Calculations on tetragonal CuLi6Cl8 [#139] with DFT-r2SCAN yield a calculated band gap Eg of 0.4 eV.
Calculations on tetragonal Al4GaPt [#141] with DFT-r2SCAN yield an average Bader charge of Pt of -4.49 e, an average Bader charge of Ga of -2.61 e and an average Bader charge of Al of 1.77 e.
Calculations on the Nb vacancy in rhombohedral Nb2Ba4TeO12 [#160] (crystallographic site 3a located at 0, 0, 0.29) with DFT-HSE06 yield a transition level ε(0/+) measured from the VBM of 0.75 eV, a transition level ε(0/+) measured down from the CBM of 3.68 eV, a transition level ε(5-/2-) measured from the VBM of 1.67 eV and a transition level ε(5-/2-) measured down from the CBM of 2.76 eV.
Calculations on hexagonal MnTi2Si3 [#194] with DFT-r2SCAN yield a bulk elastic modulus of 168 GPa.